Calculated properties

Formula	Symmetry	Functional	Remark	Result
Ga4Sb3P	P-43m	r2SCAN+rVV10	-	volume of the unit cell 209.2 Å³; number of formula units Z 1
Cu2SiS3	Cmc21	r2SCAN	-	unit cell volume 418.7 Å³; number of atoms in the cell 24
In2CrTe3S	Pmmn	r2SCAN	-	conventional cell volume (Z = 2) 464.4 Å³; volume per atom 33.17 Å³
YZr3	P63/mmc	AM05	-	unit cell volume 194.1 Å³; number of formula units Z 2
cubic Bi₃FO₄	I23, No. 197	r2SCAN	-	volume of the unit cell (Z = 8) 1080 Å³; volume per atom 16.87 Å³
monoclinic dicesium zinc tetrachloride	P2₁/m, No. 11	PET-OMat-S (machine-learned potential)	-	unit-cell volume 525.4 Å³; number of formula units Z 2
monoclinic AsB₈N₂P₃Sb₂	C2, No. 5	PBEsol	-	unit cell volume (Z = 2) 360.9 Å³; volume per atom 11.28 Å³
tetragonal palladium(II) oxychloride	I4₁/amd, No. 141	r2SCAN	-	volume of the conventional unit cell 400.6 Å³; number of formula units Z 4; volume per atom 20.03 Å³
cubic tin(II) fluoride	Fm3̄m, No. 225	PBE	-	unit cell volume (Z = 4) 204.6 Å³
monoclinic gold(III) phosphate	C2/c, No. 15	r2SCAN+D3(BJ)-ATM	-	conventional cell volume (24 atoms) 330.3 Å³
orthorhombic AlCdPS	Pmn2₁, No. 31	r2SCANh	-	unit cell volume (Z = 2) 179.5 Å³
CoMo	Pm-3m	PBE	-	unit cell volume (Z = 1) 27.02 Å³
Nb12GaSn3	Pmmm	r2SCAN	-	volume of the conventional unit cell (16 atoms) 293.0 Å³
hexagonal LuO₃Sc	P6̄m2, No. 187	r2SCAN	-	unit cell volume (Z = 1) 79.66 Å³
L10 iron platinum	-	B3LYP	-	conventional cell volume 29.48 Å³; number of atoms in the cell 2
cubic BIr₃La	Pm3̄m, No. 221	PET-OMat-S (machine-learned potential)	-	unit-cell volume (5 atoms) 79.90 Å³
monoclinic Ba₁₀Cu₂Nb₁₅O₅₀Rb₃	P2/m, No. 10	r2SCAN	-	volume of the conventional unit cell (80 atoms) 1201 Å³
Ga2SnTe4	I-4	r2SCAN	-	unit-cell volume (14 atoms) 478.2 Å³; volume per atom 34.16 Å³
orthorhombic AgGdSrTe₃	Cmcm, No. 63	r2SCAN+rVV10	-	cell volume V (Z = 4) 741.1 Å³
orthorhombic sodium nitrite	Amm2, No. 38	PBEsol+D3	-	volume of the unit cell (8 atoms) 102.3 Å³
monoclinic strontium metatantalate	C2/m, No. 12	PBEsol	-	volume of the conventional unit cell 262.2 Å³; number of atoms in the cell 18
Cs2Zn3N2S	P-62m	r2SCAN	-	cell volume 205.6 Å³; number of formula units Z 1
orthorhombic FeNi₂Re	Pmmm, No. 47	MACE-MPA-0 (machine-learned potential)	not the ground state	cell volume V (4 atoms) 48.57 Å³
hexagonal Fe₃Ni₃Sn₂	P6̄m2, No. 187	MACE-MPA-0 (machine-learned potential)	-	conventional cell volume (Z = 1) 109.0 Å³; volume per atom 13.63 Å³
orthorhombic In₃P₂Sb	Imm2, No. 44	PBEsol+D3(BJ)	-	unit cell volume (Z = 2) 333.5 Å³; volume per atom 27.79 Å³
tetragonal barium peroxide	-	PBEsol+D3(BJ)	-	volume of the conventional unit cell (Z = 2) 95.32 Å³; volume per atom 15.89 Å³
MgHgTe2	I-42d	PBEsol	-	unit cell volume 542.4 Å³; number of formula units Z 4
monoclinic AsF₄K	C2, No. 5	r2SCAN	-	volume of the unit cell 204.3 Å³; number of atoms in the cell 12
Hf2ZrSnSe8	P3m1	r2SCAN+D3(BJ)-ATM	-	unit cell volume 310.0 Å³; number of formula units Z 1
orthorhombic chromium(III) oxychloride	Pmmn, No. 59	B3LYP	it relaxed far from the starting structure	cell volume V 147.0 Å³; number of formula units Z 2
orthorhombic LuNbO₃	Pbca, No. 61	r2SCAN+rVV10	-	cell volume V (40 atoms) 488.4 Å³
hexagonal As₃Ga₄Sb	P6₃mc, No. 186	PET-OMat-S+D3(BJ) (machine-learned potential)	-	unit cell volume 389.6 Å³; number of formula units Z 2; volume per atom 24.35 Å³